Calculations on Au<sub>2</sub>Ca<sub>4</sub>Se (#11) with hybrid DFT (HSE06) (remark: doubtful: it includes the strain energy of another functional's geometry) yield a ΔH<sub>f</sub> of -0.81 eV per atom.
Calculations on monoclinic C12H8AgN5O3 (C2) with rVV10 yield a ΔH<sub>f</sub> of -0.05 eV per atom.
Calculations on BiIn<sub>2</sub>Cu<sub>6</sub>Sb (#187) with PET-OMAD-S (machine-learned potential) yield a ΔH<sub>f</sub> of 0.16 eV per atom.
With vdW-DF-cx, we obtain for ReNBr2 (Imm2) a ΔH<sub>f</sub> of -0.09 eV per atom.
With DFT (r2SCAN), we obtain for InNi<sub>5</sub>La (#194) a ΔH<sub>f</sub> of -0.26 eV per atom.
With DFT (r2SCAN), we obtain for In<sub>8</sub>IrCa<sub>2</sub> (#123) a ΔH<sub>f</sub> of -0.41 eV per atom.
With DFT (r2SCAN), we obtain for Ni<sub>2</sub>CoCa<sub>2</sub>As<sub>3</sub> (#71) a ΔH<sub>f</sub> of -0.73 eV per atom.
With mBEEF, we obtain for RhAg<sub>2</sub>Br<sub>6</sub> (#162) (remark: doubtful: it includes the strain energy of another functional's geometry) a ΔH<sub>f</sub> of -0.49 eV per atom.
Calculations on As<sub>5</sub>P<sub>3</sub> (#1) (P1 ordering, 58% unlike pairs) with RPA@r2SCAN yield a ΔH<sub>f</sub> of 0.02 eV per atom.
Calculations on NaCd2AlO4 (I-42m) with DFT (r2SCAN) yield a ΔH<sub>f</sub> of -1.97 eV per atom.
With PBE0, we obtain for Cs<sub>4</sub>GeP<sub>4</sub>Se<sub>12</sub> (#29) (remark: it relaxed far from the starting structure) a ΔH<sub>f</sub> of -0.67 eV per atom.
Calculations on Ru<sub>6</sub>YP<sub>4</sub> (#187) with DFT (r2SCAN) yield a ΔH<sub>f</sub> of -0.82 eV per atom.